First-principles data

Q: What does HSE06 hybrid DFT give for In$_{2}$PbI$_{3}$Cl$_{3}$ (P1) (remark: doubtful: it includes the strain energy of another functional's geometry)?
A: The mixing energy relative to In$_{2}$PbI$_{6}$ and In$_{2}$PbCl$_{6}$ in the R3 structure is 24.46 meV atom⁻¹.